First-principles data

At the r²SCAN level, a neutral vacant Ta site in Ta₃Co₃C [Fd3̄m] (Ta-rich) shows a defect formation energy (no ionic relaxation) of 3.80 eV.
At the r²SCAN level, a neutral vacant Pd site in Pd₂In [Pnma] (site 4c at 0.16 0.25 0.57, Pd-rich) shows a defect formation energy (no ionic relaxation) of 1.19 eV and a Δμ_tot of 0.0 μ_B.
At the r²SCAN level, a neutral vacant Mg site in AlB2-type magnesium diboride (Mg-rich) shows a defect formation energy (no ionic relaxation) of 2.80 eV.
According to r²SCAN, a neutral Ti vacancy in Ba5Ti2N6 [P-1] (site 2i at 0.45 0.65 0.31, Ti-rich) has a defect formation energy (no ionic relaxation) of 12.34 eV and a Δμ_tot of 2 μ_B.